[r²SCAN] Zn3Cu3Pt2 [Pmmm]: absorption cross section per unit volume of a small sphere in water from 400 to 700 nm = 22 μm²/μm³, absorption cross section per unit volume of a small sphere in water from 700 to 1350 nm = 3.5 μm²/μm³
[r²SCAN] Ag6SrGe2 [P4/mmm]: absorption cross section per unit volume of a small sphere in water from 400 to 700 nm = 20 μm²/μm³, absorption cross section per unit volume of a small sphere in water from 700 to 1350 nm = 6.9 μm²/μm³
[r²SCAN] InPdIrSc [F-43m]: absorption cross section per unit volume of a small sphere in water from 400 to 700 nm = 20 μm²/μm³, absorption cross section per unit volume of a small sphere in water from 700 to 1350 nm = 7.4 μm²/μm³
[r²SCAN] Mn2WV [P4/mmm]: absorption cross section per unit volume of a small sphere in water from 400 to 700 nm = 10 μm²/μm³, absorption cross section per unit volume of a small sphere in water from 700 to 1350 nm = 5.2 μm²/μm³
[r²SCAN] L12 CuNi3: absorption cross section per unit volume of a small sphere in water from 400 to 700 nm = 18 μm²/μm³, absorption cross section per unit volume of a small sphere in water from 700 to 1350 nm = 3.5 μm²/μm³
[r²SCAN] Zn2CuMg2 [Cmc21]: absorption cross section per unit volume of a small sphere in water from 400 to 700 nm = 9.5 μm²/μm³, absorption cross section per unit volume of a small sphere in water from 700 to 1350 nm = 2.2 μm²/μm³
[r²SCAN] Zn2Pt4MgGe [P4/mmm]: absorption cross section per unit volume of a small sphere in water from 400 to 700 nm = 17 μm²/μm³, absorption cross section per unit volume of a small sphere in water from 700 to 1350 nm = 6.4 μm²/μm³
[r2SCAN+rVV10] YLaPTe [R3m]: absorption cross section per unit volume of a small sphere in water from 400 to 700 nm = 9.2 μm²/μm³, absorption cross section per unit volume of a small sphere in water from 700 to 1350 nm = 7.0 μm²/μm³